Task: estimate the HSE06 result for Rb2Li2RhO4 (C2/m).
Answer: computed smallest valence-to-conduction band separation at the same k-point 1.67 eV

Task: estimate the r²SCAN result for Hf4PdN2 (Cmcm).
Answer: absorptive part of the interband relative permittivity at 3 eV 11 and absorptive part of the interband relative permittivity at 5 eV 7.6

Task: estimate the r2SCAN with HSE06 band edges result for a carbon substitutional on phosphorus (C_{P}) in ordered Ga₀.₂Al₀.₈P (#44) (site 4d at 0 0.3 0.75).
Answer: ε(0/−1) − Ev 0.07 eV and Ec − ε(0/−1) 2.20 eV

Q: What does r2SCAN+rVV10 give for F-43m SiGe(110) on Fd-3m ZnAl2O4(110)?
A: The interface separation energy is 1.59 J/m2, the shortest interatomic distance across the interface is 1.74 angstrom and the interfacial dipole shift is 0.66 eV.